Within DFT-HSE06, a random solid solution of Ga<sub>0.077</sub>B<sub>0.923</sub>P (F-43m) is found to have a theoretical band gap in the presence of spin-orbit coupling of 1.86 eV and a theoretical E<sub>g</sub> bowing factor of 1.58 eV.
A random solid solution of BaW<sub>0.9</sub>Mo<sub>0.1</sub>O<sub>4</sub> (I4<sub>1</sub>/a) was studied in DFT-HSE06, where its theoretical band gap in the presence of spin-orbit coupling equals 5.79 eV.